Computed values

B₂₅C₇Cr₅Fe₆₃ glass by r2SCAN (remark: a learned potential made the glass) => mass density (ρ) 7.057 g/cm3, mean coordination number 11.615, bond length (mean) 2.398 Å, per-atom formation energy 0.053 eV atom⁻¹
RbFe2Cl6 (C2) by r²SCAN+U+rVV10 => magnetization M 0.00 Bohr magnetons per atom
Ca10CuAg (I4/mmm) by PBEsol (remark: without LO-TO splitting) => top zone-centre optical mode 186 cm-1
Sc4Co3Pt (R-3m) by r2SCAN => Drude plasma energy ħΩ_p 4.40 eV, r.m.s. Fermi speed 5.90 ×10⁵ m/s, ρλ 15.6 ×10⁻¹⁶ Ω m², lowest plasma frequency ωp 4.35 eV, maximum plasma frequency 4.50 eV, ρλ product along the best axis 15.1 ×10⁻¹⁶ Ω m²
ZnRhSr₂ (Amm2) by r2SCAN => reflectance at 450 nm 49 %, reflectance at 550 nm 53 %, reflectance at 633 nm 50 %, reflectance at 650 nm 51 %
In₅Au₃Co₃Pd (P3m1) by LDA => electronic DOS in a window of about ±0.4 eV centered on the Fermi energy 0.797 states/eV per atom, spin polarisation near the Fermi level -36.89 %, largest single-site spin moment (m_max) 0.716 Bohr magnetons
HfAgFrTe₃ (P2₁/m) by r²SCAN+rVV10 => energy above hull (E_hull) 0.0 meV/atom, calculated density 7.16 g/cm3, ΔHf (incl. SOC) -0.902 eV atom⁻¹
PtAuF6 (P-1) by r2SCAN => B/G ratio 3.03, vl 2.64 km/s, sound velocity vT (shear mode) 1.26 km/s, average sound speed v_avg 1.42 km/s, θ_Debye 176 K, glass limit of κ_lat 0.50 W m⁻¹ K⁻¹
MgCaSrP₂ (Cmc2₁) by r²SCAN+rVV10 => theoretical smallest direct band-gap energy Eg,dir 1.67 eV
WO3 (Pbcn), W vacancy by r²SCAN with HSE06 band edges (remark: further charges may be stable) => number of unpaired electrons in the +2 charge state 0.00, number of unpaired electrons in the +1 charge state 1, number of unpaired electrons in the -1 charge state 1, number of unpaired electrons in the -2 charge state 2, number of unpaired electrons in the -6 charge state 0.00
CdHgTeSe (R3m) by r2SCAN => calculated density 6.69 g/cm3, energy above the convex hull of competing phases 42 meV/atom, density of states at the Fermi energy 0.00 per eV per atom
BaGeSi₃O₉ (P-6c2), positive charge carriers (holes) by HSE06 with spin–orbit coupling => peak τ-scaled power factor σS²/τ at room temperature 12 ×10¹⁰ W/(m K² s), peak τ-scaled power factor σS²/τ at 600 K 24 ×10¹⁰ W/(m K² s), peak τ-scaled power factor σS²/τ at 900 K 30 ×10¹⁰ W/(m K² s)
BaTcF6 (R-3) by r²SCAN shifted to the HSE06 gap => ordinary refractive index at 589 nm 1.62, refractive index at 589 nm for light polarized along c 1.66
Rh₂Ni (Immm) by r2SCAN => net magnetization 0.51 T, electron spin polarisation at εF 21 %
RuScHf (Pmmm), +1.5% uniaxial strain along [010] by rMS-RPBEl => electronic DOS in a window of about ±0.4 eV centered on the Fermi energy 0.787 states/eV per atom
Y2Rh3Ir2B4 (Fmmm) by r2SCAN => absorptive part of the interband relative permittivity at 0.5 eV 26, absorptive part of the interband relative permittivity at 0.75 eV 18, absorptive part of the interband relative permittivity at 1 eV 24, absorptive part of the interband relative permittivity at 1.25 eV 33, absorptive part of the interband relative permittivity at 1.5 eV 25, absorptive part of the interband relative permittivity at 2 eV 22
GaPt₂Sc₂ (Immm) by r2SCAN => Sc 3d electron count per atom (filled states) 1.7, occupied Sc 3d band centre relative to EF -2.59 eV, Pt 5d electron count per atom (filled states) 8.9, occupied Pt 5d band centre relative to EF -4.12 eV, Ga 4s electron count per atom (filled states) 1.3, occupied Ga 4s band centre relative to EF -7.17 eV
Ir₂MnV (Pmm2) by r2SCAN => electronic density of states at the Fermi level N(EF) 0.66 per eV per atom
BiBaSe₂F (P4/nmm), +1% uniaxial strain along [110] by GLLB-SC => orientationally averaged effective hole mass (harmonic average) 0.328 m_0
GaMgF₅ (C222₁) by HSE06 => high-frequency dielectric constant 2.08, refraction index 1.44, birefringence magnitude 0.019, normal-incidence reflectance below the band gap 0.033, electronic polarizability αe 4.85 Å³ per formula unit
Cd₂RbCs₃Br₈ (P-3m1) by r²SCAN+rVV10 => electron density-of-states effective mass 0.40 m_0, conduction band effective density of states Nc at room temperature 6.4e+18 cm^-3, E_CB2 − E_CB1 0.89 eV, hole effective mass mh* 3.9 m_0, valence-band density-of-states effective mass 5.3 m_0, NV (300 K) 3.1e+20 cm^-3
W₄InSe₈ (F-43m) by r2SCAN => energy above hull (E_hull) 100 meV/atom, crystal binding energy relative to isolated atoms 4.69 eV atom⁻¹, calculated density 8.83 g/cm3, ΔHf (incl. SOC) -0.484 eV atom⁻¹
Sr(H2PO2)2 (C2/c), at 300 K by r²SCAN+rVV10 => lattice contribution to the thermal conductivity 2.9 W m⁻¹ K⁻¹, lattice thermal conductivity without isotope scattering 2.9 W m⁻¹ K⁻¹, polycrystalline lattice thermal conductivity (100 nm grain size) 2.3 W m⁻¹ K⁻¹, ρc_v 1.83 MJ/(m³ K)
Au₂AgCa₂ (P4/mbm) by r2SCAN => reflectance at 450 nm 56 %, reflectance at 550 nm 69 %, reflectance at 633 nm 70 %, reflectance at 650 nm 69 %